{"compound": "Pb6SnSe7", "space_group": "C2/m", "system": "Pb_{Se}× defect (site 1 of 4), pure-element reservoirs, 42-atom supercell", "method": "hybrid DFT (HSE06)", "remark": "doubtful: it includes the strain energy of another functional's geometry", "formation energy [eV]": 3.28}
{"compound": "Pb8S7Se", "space_group": "Cmmm", "system": "neutral Pb-on-S antisite (site 1 of 3), 32-atom cell, from the pure elements", "method": "hybrid DFT (HSE06)", "remark": "doubtful: it includes the strain energy of another functional's geometry", "formation energy [eV]": 3.53}
{"compound": "CaLa2Cu2Al7", "space_group": "C2/m", "system": "Ca_{La}× defect, pure-element reservoirs, 36-atom supercell", "method": "PET-MAD-S 1.6 (machine-learned potential)", "formation energy [eV]": 0.38}
{"compound": "LaCuW2O8", "space_group": "P-1", "system": "Va_{O}× defect, 2i, frac. coords. 0.48 0.83 0.01, μ_O at the O-rich limit", "method": "DFT (r2SCAN)", "formation energy [eV]": 4.67}
{"compound": "V8C7", "space_group": "P4332", "system": "Va_{V}× defect, Wyckoff 24e, x = 0.11, y = 0.13, z = 0.88, vanadium-rich growth conditions", "method": "DFT (r2SCAN)", "formation energy [eV]": 4.50}
{"compound": "BaOsTeO6", "space_group": "P312", "system": "Ne_{i}× defect, pure-element reservoirs, 27-atom supercell", "method": "DFT (r2SCAN)", "formation energy [eV]": 0.73}
{"compound": "TiNi2Ga", "space_group": "P4/mmm", "system": "neutral Ga-on-Ni antisite, 32-atom cell, from the pure elements", "method": "SevenNet-l3i5 (machine-learned potential)", "formation energy [eV]": 0.65}
{"compound": "IrB", "space_group": "Cmcm", "system": "neutral B vacancy, B-rich", "method": "DFT (r2SCAN)", "formation energy [eV]": 0.84}
{"compound": "orthorhombic lithium tetrahydridoborate", "system": "Va_{H}× defect, lattice site 8d, (x, y, z) = (0.21, 0.03, 0.42), μ_H at the H-rich limit", "method": "DFT (r2SCAN)", "formation energy [eV]": 1.89}
{"compound": "PtSeTe", "space_group": "P-3m1", "system": "neutral Te-on-Pt antisite (next to 3 Se and 3 Te), 36-atom cell, from the pure elements", "method": "TM", "remark": "doubtful: it includes the strain energy of another functional's geometry", "formation energy [eV]": 1.51}
{"compound": "Sc2Fe3Si5", "space_group": "P4/mnc", "system": "Va_{Sc}× defect, at the Sc-rich extreme", "method": "DFT (r2SCAN)", "formation energy [eV]": 3.40}
{"compound": "Ti4TaNb3C8", "space_group": "C2/m", "system": "Va_{Ti}× defect (site 1 of 2), pure-element reservoirs, 48-atom supercell", "method": "r²SCAN+D3(BJ)-ATM", "formation energy [eV]": 6.80}
{"compound": "CaCoCuGe2", "space_group": "I-4m2", "system": "Ge_{Cu}× defect, pure-element reservoirs, 25-atom supercell", "method": "DFT (PBEsol)", "formation energy [eV]": 0.72}
{"compound": "Mg3Ag3Sn", "space_group": "P63/m", "system": "Va_{Sn}× defect, pure-element reservoirs, 28-atom supercell", "method": "r²SCAN+SOC", "remark": "doubtful: it includes the strain energy of another functional's geometry", "formation energy [eV]": 1.21}
{"compound": "Nb2WS5Se", "space_group": "Cm", "system": "Va_{W}× defect, pure-element reservoirs, 36-atom supercell", "method": "DFT (r2SCAN)", "remark": "doubtful: it includes the strain energy of another functional's geometry", "formation energy [eV]": 5.36}
{"compound": "YBiO4", "space_group": "P2/c", "system": "neutral Bi vacancy, Bi-rich", "method": "DFT (r2SCAN)", "formation energy [eV]": 6.56}